Calculated properties

KCo2P2 [I4/mmm] by DFT-r2SCAN -> shear modulus 44 GPa, E 107 GPa
Sr3Al2N4 [Pnna] by DFT-r2SCAN -> shear modulus 49.4 GPa, E 126 GPa, Poisson coefficient 0.28, volumetric mass density 4.39 g/cm3, modulus of hydrostatic compression 93.1 GPa, universal anisotropy 0.53 [experiment: Sr3Al2N4 (orthorhombic): density 4.38 g/cm³ (single crystal, calculated from lattice parameters)]